Calculated properties

CuPS₃ (space group P4₂/mnm, #136) | r2SCAN+rVV10 | reaction energy for loss of solid sulfur 0.22 eV per S atom | first-stage gravimetric sulfur release capacity 8.4 %